Simulation summary

r2SCAN with HSE06 band edges run on Ir on InGaAs2(001) (remark: this method failed a lab check: a barrier's change between two contacts on one III–V crystal; this method failed a lab check: a barrier's change between two nitrides or other such compounds on Si or Ge) finished: φ_Bn = -0.23 eV, φ_Bp = 0.75 eV
r2SCAN+rVV10 with HSE06 band edges run on orthorhombic CuTe (001) on a monoclinic Te2O5 (100) substrate (remark: this method failed a lab check: a barrier's change between two metals on one substrate) finished: φ_Bn = 1.76 eV, φ_Bp = 1.57 eV